Computed values

[HISS] Cr3W3Os2S8 (space group P1) (remark: doubtful: the cell isn't fully relaxed): cell volume = 243.5 Å³, number of atoms in the cell = 16
[DFT (LDA)] WTa5Al2 (space group P-4m2): cell volume V = 130.2 Å³, number of formula units Z = 1
[DFT (r2SCAN)] rock-salt thallium(I) bromide (space group Fm-3m): conventional cell volume (Z = 4) = 298.6 Å³, volume per atom = 37.33 Å³
[r2SCAN+rVV10] C16H4N2S2F6 (space group P-1): unit cell volume (Z = 1) = 344.7 Å³
[DFT (r2SCAN)] BaAgBiSeS2 (space group Pm): unit cell volume = 329.8 Å³, number of formula units Z = 2, volume per atom = 27.49 Å³
[RPBE] Zr2CN (space group R-3m): unit cell volume (hexagonal axes, Z = 3) = 153.6 Å³
[DFT-PBEsol] CoRuPt2Ni3 (space group Imm2): unit cell volume (Z = 2) = 172.2 Å³, volume per atom = 12.30 Å³
[r2SCAN+rVV10] K2MgSiS4 (space group C2): volume of the conventional unit cell = 419.0 Å³, number of formula units Z = 2